First-principles data

Within r2SCAN+U, BaCo2O4 (space group I-4) is found to have a computed minimum direct band gap of 1.34 eV. HAsO2 (metaarsenous acid) (space group P2_1/c) was studied in r2SCAN+D4, where its net magnetic moment μ equals 0.00 Bohr magnetons per atom.